Simulation summary

Within r²SCAN, dirubidium carbonate (Rb2CO3) (P2_1/c, monoclinic) is found to have a cohesive energy per atom of 4.82 eV per atom.
CdSnSCl2 (Cmcm) was studied in r2SCAN+rVV10, where its heat of formation equals -1.1 eV per atom.
Within EV93, a neutral oxygen interstitial defect in TlCuBiCl6 (C2, monoclinic) (27-atom cell) is found to have a net spin magnetisation per cell of 2.998 μB and a max. atomic spin moment m_s of 0.537 μB.
Ca4HfZr3S12 (Pm, monoclinic) was studied in MACE-MPA-0 (machine-learned potential), where its heat of formation equals -1.7 eV per atom.
Mg2IrH7 (R-3m, rhombohedral) was studied in r²SCAN, where its compression modulus equals 48 GPa.
Within SevenNet-0 (machine-learned potential), Pd4CdAg2 (Immm) is found to have a Voigt–Reuss–Hill shear modulus of 27.54 GPa, an E_Hill of 76.83 GPa, a Hill-averaged Poisson ratio of 0.395, a polycrystalline longitudinal sound velocity of 3.858 km s⁻¹, a shear sound speed (polycrystalline) of 1.606 km s⁻¹ and an elastic Debye temperature θ_D of 211.4 K.
Within HSE06, Cs2AlOHF5 (C2/m, monoclinic) is found to have a theoretical direct band gap of 6.14 eV.
MgRh8Sn2 (Immm, orthorhombic) was studied in PBEsol+DMFT at 600 K with a fixed double counting, paramagnetic, where its energy gap from paramagnetic DMFT equals 0.0 eV, its m*/m_band (DMFT) equals 1.22, its linear specific-heat coefficient γ (DMFT, per f.u.) equals 31.4 mJ/(mol K²), its maximum root-mean-square z component of the instantaneous local moment in DMFT equals 1.25 μB and its maximum persistent local magnetic moment along one axis in the paramagnetic state (DMFT) equals 0.12 μB.
Within r²SCAN, BaRh2Ge2 (Fddd, orthorhombic) is found to have an avg. Im ε_inter for λ from 800 to 2500 nm of 26.
Within r²SCAN, Ca2Mn2C2N (C2/m, monoclinic) is found to have a magnitude of C_Q(N) of 0.491 MHz and a highest N NQR frequency of 0.454 MHz.
Si3Ge (110) (P-4m2) [diamond structure (100)] on Ge (100) (Fd-3m), lattice match 2 was studied in r2SCAN+rVV10 with HSE06 band edges (remark: not checked against measurements), where its band offset VBM(Si3Ge) − VBM(Ge) equals -0.66 eV and its band offset CBM(Si3Ge) − CBM(Ge) equals -0.51 eV.
Within r²SCAN, Sr2CaPd4Ga3 (P-4m2, tetragonal) is found to have a spectral extent of optical hyperbolicity of 0.00 eV and an avg. Im ε_inter for λ from 800 to 2500 nm of 34.